DFT results

| Compound | Symmetry | Method | Remark | Result |
|---|---|---|---|---|
| Ru2Rh2Co | Immm | HSE06 hybrid DFT | doubtful | volume of the unit cell 133.3 Å³; number of atoms in the cell 10 |
| Cd3 Pb3 S2 Se4 | #164 | r2SCAN meta-GGA | - | unit cell volume (Z = 1) 302.2 Å³ |
| CdI2-type SiS2 | P-3m1 | DFT-LDA | - | conventional cell volume (3 atoms) 52.26 Å³ |
| As4 Mg1 Sn2 Zn1 | #82 | HISS | - | unit-cell volume 417.8 Å³; number of atoms in the cell 16; volume per atom 26.11 Å³ |
| In1 Mg1 Pt2 | #63 | HISS | - | volume of the conventional unit cell (Z = 4) 263.7 Å³ |
| Ge1 Ni2 Sr1 | #194 | r2SCAN meta-GGA | - | unit-cell volume 152.2 Å³; number of formula units Z 2 |
| CsCaMnCl6 | C2 | PET-OMat-S (machine-learned potential) | - | unit cell volume (Z = 2) 619.9 Å³ |
| NiAl2 | Fm-3m | DFT (PBEsol) | - | unit-cell volume (12 atoms) 179.2 Å³ |